Calculated properties

HfZrSi2O8 [Pmmm]; MACE-MPA-0 (machine-learned potential); unit cell volume: 128.3 Å³; number of atoms in the cell: 12; volume per atom: 10.69 Å³
GaSi2N2 [P-3m1]; DFT (PBEsol); unit cell volume: 140.3 Å³; number of formula units Z: 2
BaBiF6 [C2]; r²SCAN+rVV10; unit cell volume (32 atoms): 463.0 Å³; volume per atom: 14.47 Å³
In5N2As3 [R3m]; PET-OMAD-S (machine-learned potential); unit cell volume (hexagonal axes, Z = 3): 681.7 Å³
BiRh2Te3 [P2_1/m]; r2SCAN meta-GGA; unit cell volume: 301.1 Å³; number of atoms in the cell: 12; volume per atom: 25.09 Å³
CuZn2AlSe4 [I-42m]; r²SCAN+rVV10; unit cell volume: 350.2 Å³; number of atoms in the cell: 16
SnGe5N8 [F-43m]; DFT-LDA; unit cell volume: 568.6 Å³; number of formula units Z: 4
Ba2SrZn2 [Cmmm]; r2SCAN meta-GGA; unit cell volume: 417.4 Å³; number of atoms in the cell: 10
FePt2Ni [P4/mmm]; HSE06 hybrid DFT; unit cell volume (Z = 1): 55.12 Å³
Fe3Co4Pt5 [Pmmm]; EAM (force field); unit cell volume: 150.4 Å³; number of atoms in the cell: 12; volume per atom: 12.53 Å³
Hf3Zn2Al3 [Cmcm]; r2SCAN meta-GGA; unit cell volume: 559.4 Å³; number of formula units Z: 4; volume per atom: 17.48 Å³
Na2RuTaO6 [P2_1/c]; HSE06 hybrid DFT; unit cell volume (20 atoms): 224.6 Å³; volume per atom: 11.23 Å³
Ba2PdPtH8 [C2/m]; DFT (PBEsol); unit cell volume: 326.0 Å³; number of formula units Z: 2
Zr9S2 [I4_1/amd]; r2SCAN meta-GGA; unit cell volume (88 atoms): 1851 Å³; volume per atom: 21.03 Å³
CsNiBr3 [P6_3/mmc]; SevenNet-l3i5+D3(BJ) (machine-learned potential); unit cell volume: 300.6 Å³; number of atoms in the cell: 10
B1 LiH; DFT (PBEsol); unit cell volume (Z = 4): 63.05 Å³